{"compound": "GaZnCa2", "space_group": "Fm-3m, cubic", "method": "DFT (r2SCAN)", "formation energy relative to the convex hull [meV/atom]": 33, "cohesive energy E_c [eV/atom]": 2.49, "electronic DOS g(E_F) [per eV per atom]": 0.48, "band-structure Sommerfeld coefficient γ_band [mJ/(mol K²)]": 4.56, "ρ_calc [g/cm³]": 3.68}